Simulation summary

According to r2SCAN+rVV10, monoclinic RbKSiS₃ (space group #12) has a Rb 4p orbital occupancy per atom of 6.0, a Rb 4p-band center vs. VBM (occupied states) of -9.92 eV, a K 3p orbital occupancy per atom of 6.0, a K 3p-band center vs. VBM (occupied states) of -12.73 eV, a Si 3p orbital occupancy per atom of 2.2 and a S 3p orbital occupancy per atom of 4.9.
According to r2SCAN+U, monoclinic Co₈O₂(TeO₆)(AsO₄)₂ (space group #14) has a Co 3d orbital occupancy per atom of 7.2, a Co 3d-band center vs. VBM (occupied states) of -2.97 eV, an As 4s orbital occupancy per atom of 0.5, an As 4s-band center vs. VBM (occupied states) of -9.95 eV, an As 4p orbital occupancy per atom of 1.2 and an As 4p-band center vs. VBM (occupied states) of -6.15 eV.
According to r²SCAN, Ba3Ge6O12N2 (space group P-3) has an O 2p orbital occupancy per atom of 5.1, an O 2p-band center vs. VBM (occupied states) of -2.07 eV, a N 2p orbital occupancy per atom of 4.5 and a N 2p-band center vs. VBM (occupied states) of -2.82 eV.
At the r²SCAN level, tetragonal Co₂PdPtSi₂ (space group #99) shows a Co 3d orbital occupancy per atom of 8.0, a Co 3d-band center vs. E_F (occupied states) of -1.68 eV, a Pd 4d orbital occupancy per atom of 9.3, a Pd 4d-band center vs. E_F (occupied states) of -3.65 eV, a Pt 5d orbital occupancy per atom of 9.0 and a Pt 5d-band center vs. E_F (occupied states) of -3.85 eV.
At the r2SCAN+U level, Ca4Mn3O3(BO3)3(CO3) (space group P63) shows a Mn 3d orbital occupancy per atom of 4.9, a Mn 3d-band center vs. VBM (occupied states) of -3.74 eV, a B 2p orbital occupancy per atom of 1.0, a B 2p-band center vs. VBM (occupied states) of -5.68 eV, a C 2p orbital occupancy per atom of 1.4 and a C 2p-band center vs. VBM (occupied states) of -8.09 eV.
At the r²SCAN level, La3YRh8 (space group R3m) shows a Rh 4d orbital occupancy per atom of 8.3 and a Rh 4d-band center vs. E_F (occupied states) of -2.37 eV.
According to r²SCAN, orthorhombic Sc₆Ni₂Ga (space group #71) has a Ga 4p orbital occupancy per atom of 2.9 and a Ga 4p-band center vs. E_F (occupied states) of -1.98 eV.
According to r²SCAN, tetragonal YPtSn₃ (space group #107) has an Y 4d orbital occupancy per atom of 2.0, an Y 4d-band center vs. E_F (occupied states) of -2.67 eV, a Pt 5d orbital occupancy per atom of 9.0, a Pt 5d-band center vs. E_F (occupied states) of -4.31 eV, a Sn 5s orbital occupancy per atom of 1.5 and a Sn 5s-band center vs. E_F (occupied states) of -7.79 eV.
According to r²SCAN, Sc2CoNiIn4 (space group Amm2) has an In 5s orbital occupancy per atom of 1.1, an In 5s-band center vs. E_F (occupied states) of -6.10 eV, an In 5p orbital occupancy per atom of 2.4 and an In 5p-band center vs. E_F (occupied states) of -3.08 eV.
At the r²SCAN level, triclinic La₄MgRu₂ (space group #1) shows a La 5d orbital occupancy per atom of 2.2, a La 5d-band center vs. E_F (occupied states) of -1.66 eV, a La 4f orbital occupancy per atom of 0.2, a La 4f-band center vs. E_F (occupied states) of -1.64 eV, a Ru 4d orbital occupancy per atom of 7.4 and a Ru 4d-band center vs. E_F (occupied states) of -2.09 eV.
According to r²SCAN, orthorhombic Lu₃Ir₃Ga₈ (space group #71) has a Lu 5d orbital occupancy per atom of 2.1, a Lu 5d-band center vs. E_F (occupied states) of -3.04 eV, a Lu 4f orbital occupancy per atom of 14, a Lu 4f-band center vs. E_F (occupied states) of -5.04 eV, an Ir 5d orbital occupancy per atom of 8.0 and an Ir 5d-band center vs. E_F (occupied states) of -3.01 eV.
According to r²SCAN, monoclinic Ba₄YPt₃O₁₂ (space group #12) has a Ba 5p orbital occupancy per atom of 5.9, a Ba 5p-band center vs. E_F (occupied states) of -11.55 eV, an Y 4d orbital occupancy per atom of 1.4, an Y 4d-band center vs. E_F (occupied states) of -3.18 eV, a Pt 5d orbital occupancy per atom of 7.5 and a Pt 5d-band center vs. E_F (occupied states) of -4.04 eV.
At the r²SCAN level, Co3GeSe5 (space group P2/m) shows a Se 4p orbital occupancy per atom of 4.3 and a Se 4p-band center vs. E_F (occupied states) of -4.59 eV.
At the r²SCAN level, trigonal NaLiOsCl₆ (space group #163) shows an Os 5d orbital occupancy per atom of 6.0, an Os 5d-band center vs. VBM (occupied states) of -3.54 eV, a Cl 3p orbital occupancy per atom of 5.5 and a Cl 3p-band center vs. VBM (occupied states) of -3.32 eV.
According to r²SCAN, monoclinic SrLa₂PtO₆ (space group #14) has a La 5d orbital occupancy per atom of 1.2, a La 5d-band center vs. VBM (occupied states) of -3.06 eV, a La 4f orbital occupancy per atom of 0.2, a La 4f-band center vs. VBM (occupied states) of -2.12 eV, a Pt 5d orbital occupancy per atom of 7.6 and a Pt 5d-band center vs. VBM (occupied states) of -3.40 eV.
At the r²SCAN level, orthorhombic Y₃GeSe₂ (space group #71) shows an Y 4d orbital occupancy per atom of 2.0, a Ge 4s orbital occupancy per atom of 1.3, a Ge 4s-band center vs. E_F (occupied states) of -8.59 eV, a Ge 4p orbital occupancy per atom of 3.3, a Ge 4p-band center vs. E_F (occupied states) of -2.09 eV and a Se 4p orbital occupancy per atom of 4.7.
At the r²SCAN level, Heusler Ir₂MnGa shows an Ir 5d orbital occupancy per atom of 8.1, an Ir 5d-band center vs. E_F (occupied states) of -3.29 eV, a Mn 3d orbital occupancy per atom of 5.5, a Mn 3d-band center vs. E_F (occupied states) of -3.08 eV, a Ga 4s orbital occupancy per atom of 1.2 and a Ga 4s-band center vs. E_F (occupied states) of -8.07 eV.
At the r²SCAN level, Mg3Ir3Ga2B (space group P-62m) shows an Ir 5d orbital occupancy per atom of 8.2, an Ir 5d-band center vs. E_F (occupied states) of -3.19 eV, a Ga 4s orbital occupancy per atom of 1.4, a Ga 4s-band center vs. E_F (occupied states) of -7.26 eV, a Ga 4p orbital occupancy per atom of 2.9 and a Ga 4p-band center vs. E_F (occupied states) of -3.62 eV.
According to r²SCAN, trigonal Y₂AgIn₃ (space group #156) has an In 5p orbital occupancy per atom of 2.4 and an In 5p-band center vs. E_F (occupied states) of -2.60 eV.
At the r²SCAN level, tetragonal Sc₄NiRu (space group #123) shows a Sc 3d orbital occupancy per atom of 1.8, a Sc 3d-band center vs. E_F (occupied states) of -1.77 eV, a Ni 3d orbital occupancy per atom of 8.9, a Ni 3d-band center vs. E_F (occupied states) of -2.24 eV, a Ru 4d orbital occupancy per atom of 7.5 and a Ru 4d-band center vs. E_F (occupied states) of -2.31 eV.
According to r²SCAN, FrLi5(BO3)2 (space group C2/c) has a B 2p orbital occupancy per atom of 1.1, a B 2p-band center vs. VBM (occupied states) of -3.96 eV, an O 2p orbital occupancy per atom of 5.2 and an O 2p-band center vs. VBM (occupied states) of -2.38 eV.
At the r²SCAN level, hexagonal HfZrNi₄In₂ (space group #187) shows a Hf 5d orbital occupancy per atom of 3.0, a Hf 5d-band center vs. E_F (occupied states) of -2.43 eV, a Zr 4d orbital occupancy per atom of 3.1, a Zr 4d-band center vs. E_F (occupied states) of -2.26 eV, a Ni 3d orbital occupancy per atom of 8.8 and a Ni 3d-band center vs. E_F (occupied states) of -1.91 eV.
At the r²SCAN level, trigonal Tl₃Zn₂PdF₉ (space group #164) shows a Tl 6s orbital occupancy per atom of 1.9, a Tl 6s-band center vs. VBM (occupied states) of -2.31 eV, a Tl 6p orbital occupancy per atom of 0.5, a Tl 6p-band center vs. VBM (occupied states) of -3.81 eV, a Zn 3d orbital occupancy per atom of 9.9 and a Zn 3d-band center vs. VBM (occupied states) of -4.24 eV.
At the r2SCAN+rVV10 level, C10H10BrClN2OS (space group P-1) shows a C 2p orbital occupancy per atom of 2.7, a C 2p-band center vs. VBM (occupied states) of -5.42 eV, a H 1s orbital occupancy per atom of 0.6, a H 1s-band center vs. VBM (occupied states) of -6.42 eV, an O 2p orbital occupancy per atom of 4.6 and an O 2p-band center vs. VBM (occupied states) of -4.03 eV.
At the r2SCAN+rVV10 level, monoclinic C₁₄H₁₂O₄S (space group #9) shows a C 2p orbital occupancy per atom of 2.8, a C 2p-band center vs. VBM (occupied states) of -4.61 eV, a H 1s orbital occupancy per atom of 0.7, a H 1s-band center vs. VBM (occupied states) of -5.18 eV, an O 2p orbital occupancy per atom of 4.6 and an O 2p-band center vs. VBM (occupied states) of -3.69 eV.
According to r²SCAN, hexagonal Sm₂Mn₃Cu₉P₇ (space group #174) has a Sm 5d orbital occupancy per atom of 2.4, a Sm 5d-band center vs. E_F (occupied states) of -4.04 eV, a Mn 3d orbital occupancy per atom of 5.6, a Mn 3d-band center vs. E_F (occupied states) of -3.56 eV, a Cu 3d orbital occupancy per atom of 9.7 and a Cu 3d-band center vs. E_F (occupied states) of -3.93 eV.
At the r²SCAN level, hexagonal Y₃Mg₃Cu₂Ga (space group #189) shows a Ga 4p orbital occupancy per atom of 3.4 and a Ga 4p-band center vs. E_F (occupied states) of -2.14 eV.
According to r²SCAN, LaNiPdSnSb (space group P4/nmm) has a Pd 4d orbital occupancy per atom of 9.4, a Pd 4d-band center vs. E_F (occupied states) of -3.19 eV, a Sn 5s orbital occupancy per atom of 1.4, a Sn 5s-band center vs. E_F (occupied states) of -7.84 eV, a Sn 5p orbital occupancy per atom of 2.8 and a Sn 5p-band center vs. E_F (occupied states) of -3.20 eV.
According to r²SCAN, PaCuGe (space group P-6m2) has a Ge 4s orbital occupancy per atom of 1.2, a Ge 4s-band center vs. E_F (occupied states) of -9.12 eV, a Ge 4p orbital occupancy per atom of 2.9 and a Ge 4p-band center vs. E_F (occupied states) of -2.99 eV.
At the r2SCAN+rVV10 level, orthorhombic CeGdSe₄S₂ (space group #38) shows a Ce 5d orbital occupancy per atom of 2.1, a Ce 4f orbital occupancy per atom of 1.2, a Ce 4f-band center vs. E_F (occupied states) of -0.74 eV, a Gd 5d orbital occupancy per atom of 1.9, a Gd 4f orbital occupancy per atom of 7.1 and a Gd 4f-band center vs. E_F (occupied states) of -5.12 eV.
According to r²SCAN, orthorhombic Sr₂Ga₅Ge (space group #63) has a Ge 4p orbital occupancy per atom of 3.3 and a Ge 4p-band center vs. E_F (occupied states) of -2.55 eV.
According to r²SCAN, rhombohedral Pt₆Zn₈Ga (space group #148) has a Pt 5d orbital occupancy per atom of 9.3, a Pt 5d-band center vs. E_F (occupied states) of -3.42 eV, a Zn 3d orbital occupancy per atom of 10, a Zn 3d-band center vs. E_F (occupied states) of -7.22 eV, a Ga 4s orbital occupancy per atom of 1.3 and a Ga 4s-band center vs. E_F (occupied states) of -7.14 eV.